Simulation summary

With r2SCAN, we obtain for MgNiAl2 [P4/mmm] a unit cell volume (4 atoms) of 60.44 Å³ and a volume per atom of 15.11 Å³.
Calculations on CsGd(NH2)4 [Cc] with r2SCAN yield a cell volume (Z = 4) of 712.9 Å³.
With MACE-MPA-0 (machine-learned potential), we obtain for PuSi3 [P4/mmm] a cell volume V (Z = 1) of 65.42 Å³ and a volume per atom of 16.35 Å³.
With PET-OMat-S (machine-learned potential), we obtain for Sn3C9Si4 [P3m1] a unit-cell volume of 192.1 Å³ and a number of atoms in the cell of 16.
Calculations on Bi2S3 [R-3m] with PBE+D3(BJ) yield a cell volume V (hexagonal axes, 15 atoms) of 382.0 Å³.
With r2SCAN, we obtain for ZrNbB4 [P6/mmm] a unit cell volume (Z = 1) of 58.38 Å³ and a volume per atom of 9.730 Å³.
Calculations on TaTi3C4 [Pm-3m] with r2SCAN yield a unit cell volume (8 atoms) of 83.20 Å³.
Calculations on NaSi [C2/c] with PBEsol yield a volume of the conventional unit cell (32 atoms) of 741.3 Å³ and a volume per atom of 23.17 Å³.